Simulation summary

Within r²SCAN, CuP4N7 (Pmn21) is found to have a principal EFG component Vzz at the Cu site of 11.5 ×10²¹ V/m², a ηQ(Cu) of 0.04, a magnitude of CQ(Cu) of 61.4 MHz and a highest-frequency Cu NQR line of 30.7 MHz.

A Mg vacancy in ordered Mg0.25Cd0.75O (Pmmm) (at the chemical potential limit most favorable to the defect) was studied in r2SCAN with HSE06 band edges (remark: further charges may be stable), where its formation energy with the Fermi level at midgap equals 1.90 eV.

Sr2LaTaO6 (C2/m) was studied in r²SCAN, where its electron density-of-states effective mass equals 1.1 m₀, its conduction band effective density of states Nc at 300 K equals 2.7e+19 cm^-3, its E_CB2 − E_CB1 equals 0.36 eV, its hole effective mass equals 3.6 m₀, its valence band DOS mass equals 4.2 m₀ and its effective density of states in the valence band at 300 K equals 2.1e+20 cm^-3.

Within HSE06, matlockite-type BaFCl (shear strain of +2.4% between the [001] and [110] directions) is found to have a calculated smallest direct gap of 6.800 eV, an E(ε) − E(0) of 0.831 meV atom⁻¹ and a shear stress component of 0.471 GPa.

Within r²SCAN, LaY2Pt4 (Immm) is found to have a heat of formation of -1.26 eV/atom.

Ac3Mg2VO9 (P-3m1) was studied in r²SCAN, where its mean Bader effective charge QB of Mg equals 1.75 e, its mean Bader effective charge QB of Ac equals 2.28 e, its mean Bader effective charge QB of V equals 2.37 e and its mean Bader effective charge QB of O equals -1.41 e.

Within r²SCAN, PrRhSi2 (Cmcm) is found to have a principal EFG component Vzz at the Rh site of 1.28 ×10²¹ V/m² and a ηQ(Rh) of 0.31.

Within r2SCAN with HSE06 band edges, Cu on the Al site in Cu2Al2TeSe3 (C2) (at the chemical potential limit most favorable to the defect) is found to have a defect formation energy at the valence band maximum (q = -2) of 2.96 eV.

Cs2BaPa2O7 (I4/mmm) was studied in r2SCAN shifted to the HSE06 gap with spin–orbit coupling, where its refractive index n (λ → ∞) equals 1.89, its optical dielectric constant equals 3.56, its 589 nm refractive index equals 1.92, its long-wavelength birefringence equals 0.047, its birefringence at 589 nm equals 0.048 and its Abbe number Vd equals 40.

Within r2SCAN+rVV10, W3Se2Te4 (P-6m2) is found to have a lattice parameter a of 3.457 angstrom, a c lattice constant of 21.56 angstrom, a calculated density of 9.078 g/cm3 and a ⟨dNN⟩ of 2.664 angstrom.

Within HSE06+D3(BJ), Cl substituting for Te in Sb2Se2Te (R3m) (1 in 7) is found to have an energy of substitution of 0.05 eV.

An Y-on-Sr substitution in strontium lanthanum gallate (SrLaGaO4) (I4mm) (at the chemical potential limit most favorable to the defect) was studied in r2SCAN with HSE06 band edges (remark: further charges may be stable), where its defect formation energy at the valence band maximum (q = +1) equals -2.62 eV and its defect formation energy at the valence band maximum (q = 0) equals 2.15 eV.

Within r2SCAN+rVV10, PbNb2Mo4S12 (Pnnm) is found to have a calculated density of 4.79 g/cm3, a formation energy ΔEcp relative to the most competing phases of 15 meV atom⁻¹ and a crystal binding energy relative to isolated atoms of 5.13 eV/atom.

Within r2SCAN+rVV10, BaSrTeSe (R3m) (T/K = 600) is found to have an ω at 50% κph accumulation of 49 cm^-1 and an ω at 90% κph accumulation of 95 cm^-1.

Within r2SCAN+rVV10, C21H48N3NaZn (P1) is found to have a n(Zn 3d) per atom summed over filled states of 9.9, a VBM-referenced center of mass of the occupied Zn 3d partial DOS of -5.68 eV, a n(C 2p) per atom summed over filled states of 3.1, a VBM-referenced center of mass of the occupied C 2p partial DOS of -6.14 eV, a n(N 2p) per atom summed over filled states of 3.5 and a VBM-referenced center of mass of the occupied N 2p partial DOS of -4.87 eV.

The (110) surface of Au2Cu8Ge (C2/m) (9.6 Å film) was studied in LDA (remark: doubtful: it includes the strain energy of another functional's geometry), where its surface formation energy equals 1.60 J/m².

Within HSE06, Ba2BiAlSe5 (Cmc21) is found to have a calculated direct band gap of 2.58 eV, a calculated Eg (with SOC) of 1.85 eV and a calculated direct band gap with SOC of 2.03 eV.

Within r²SCAN, Zr5In3 (Cmmm) is found to have a bare plasma frequency ωpl of 2.77 eV, a √⟨v_F²⟩ of 2.99 ×10⁵ m/s, a product of resistivity and mean free path of 20.5 ×10⁻¹⁶ Ω m², a minimum plasma frequency of 2.69 eV, a maximum plasma frequency of 2.82 eV and a ρλ product along the best axis of 19.0 ×10⁻¹⁶ Ω m².

monoclinic aluminum niobate (C2/m) was studied in r²SCAN, where its Frohlich mass (hole) equals 4.2 m₀ and its electron effective mass in the Fröhlich model equals 2.1 m₀.

TaVSi (Pnma) was studied in HISS, where its N(E) within ~0.4 eV of EF equals 0.252 states/eV per atom.

Ta4V2Si5 (Ibam) was studied in r²SCAN, where its average interband ε₂ between 800 and 2500 nm equals 41.

Ag2V3TeS6 (Amm2) was studied in r²SCAN, where its volume-specific absorption cross-section σ_abs/V of a small sphere in H₂O (400–700 nm) equals 12 μm²/μm³ and its volume-specific absorption cross-section σ_abs/V of a small sphere in H₂O (700–1350 nm) equals 2.6 μm²/μm³.

Within optB86b-vdW, WV2SnS8 (P2/m) is found to have a N(E) within ~0.4 eV of EF of 0.659 states/eV per atom, a spin polarisation in the vicinity of the Fermi level of 32.68 % and a largest single-site spin moment (m_max) of 1.127 μ_B.

Within r2SCAN with spin–orbit coupling, SrMnRhP2 (I-4m2) is found to have a magnetocrystalline anisotropy constant of 0.49 MJ/m³ and an E_MCA of 0.28 meV per magnetic atom.

A S-on-O substitution in β-gallium oxide was studied in HSE06, where its trap level Et − Ev (0/2+) equals 1.55 eV and its trap depth Ec − Et (0/2+) equals 2.63 eV.

Cu3CdMnSbO6 (C2) was studied in r2SCAN+U, where its calculated direct band gap equals 0.93 eV.

HfZrMoNi (P4mm) was studied in BEEF-vdW, where its mean atomic volume equals 17.6 Å3/atom.

Within r2SCAN+U, BaMgVF7 (P21/c) is found to have an energy separation to the next valence band of the same spin of 0.00 eV and a separation of the valence-band edges of the two spin channels of 2.76 eV.

Within GGA-PBEsol, InBi2Te4 (Pbam) is found to have a mean atomic volume of 32.1 Å3/atom.

Within r²SCAN, La2Fe2S5 (Cmc21) is found to have a mean La on-site force constant of 114 N/m, a mean Fe on-site force constant of 91 N/m and a mean S on-site force constant of 102 N/m.

BaZn2GaSn (I4mm) was studied in SevenNet-0 (machine-learned potential) (remark: doubtful: it relaxed to a cell whose proportions differ from the given one's by over 8%), where its lowest q = 0 optical phonon frequency ν_opt (minus sign if imaginary) equals 25.34 cm^-1.

Within PET-OMat-S (machine-learned potential), Sc6SbAs2Se3 (C2/m) is found to have a mean atomic volume of 21.4 Å3/atom.